Computed values

crystal & space group & case & functional & remark & surface energy [J/m²] \\
\hline
Cu6AlSi & Pmm2 & (012) surface & r2SCAN & - & 1.37 \\
(100)-oriented ordered InP0.25As0.5Sb0.25 surface & #121 & slab thickness = 6.1 Å & LDA & doubtful: it includes the strain energy of another functional's geometry & 0.71 \\
(110)-oriented PtGa5 surface & #140 & - & r2SCAN & - & 0.70 \\
(331)-oriented Co2GaSn surface & #225 & - & r2SCAN & - & 1.23 \\
(101)-oriented t-sodium thiophosphate surface & - & alternative slab cut & r2SCAN & may be polar & 0.60 \\
SnS (tin monosulfide) & #87 & (100) surface plane, slab thickness = 11.1 Å & PET-OMAD-S (machine-learned potential) & - & 0.11 \\
(110)-oriented ordered CoGa0.5Al0.5 surface & #225 & slab thickness = 6.0 Å & r2SCAN & doubtful: it includes the strain energy of another functional's geometry & 2.11 \\
(11-20)-oriented ZrNbMn4 surface & #160 & - & r2SCAN+rVV10 & - & 2.23 \\